First-principles data

[PBE+U] MgAg2FeF7 [Ima2]: net magnetic moment = 0.00 μB per formula unit
[r2SCAN+U] Sr3TiTcO7 [No. 107]: net magnetic moment = 0.00 μB per formula unit
[r²SCAN] PrAg4Zn [No. 216] (remark: 4f moments left out): net magnetic moment = 0.00 μB per formula unit
[HSE] MnFe2Ni [R-3m] (remark: another spin order may be lower): net magnetic moment = 10.90 μB per formula unit
[r²SCAN] SrNb2O6 (strontium metaniobate) [No. 60]: net magnetic moment = 0.00 μB per formula unit
[HSE] NaInSnSe4 [No. 82]: net magnetic moment = 0.00 μB per formula unit
[r²SCAN] Li4V3Zn3O12 [No. 22] (remark: another spin order may be lower): net magnetic moment = 0.99 μB per formula unit
[r²SCAN] Gd8AgGa7O24 [No. 1] (remark: the magnetic order is undecided): net magnetic moment = 0.00 μB per formula unit
[GGA-PBEsol] Fe5Co [P2/m]: net magnetic moment = 13.37 μB per formula unit
[r2SCAN+rVV10] La3HfSb5 [P-31m]: net magnetic moment = 0.00 μB per formula unit
[r2SCAN+U] CuTeF6 [No. 2]: net magnetic moment = 0.00 μB per formula unit
[r2SCAN+U] K2NiPt3O6 [No. 166]: net magnetic moment = 4.00 μB per formula unit